DFT results

Calculations on ordered MgGa0.5Al1.5O4 (R3m, rhombohedral) (-2.4% equibiaxial strain in (10-10)) with PBEsol yield a calculated lowest direct bandgap of 3.733 eV. Calculations on nevskite (BiSe) with HSE06+D3(BJ) (remark: doubtful: the k-points may have missed a band edge, or a crossing of bands) yield a calculated lowest direct bandgap of 0.162 eV.